Simulation summary

crystal & space group & functional & E$_{form}$ [eV/atom] & lab value \\
\hline
lithium strontium phosphide (LiSrP) & P$\bar{6}$m2 & r²SCAN+rVV10 & -1.07 & - \\
silver bismuth sulfide (AgBiS$_{2}$) & R$\bar{3}$m & PBE & -0.23 & AgBiS2 (phase not stated): formation enthalpy -118.6 kJ/mol (298 K, EMF) \\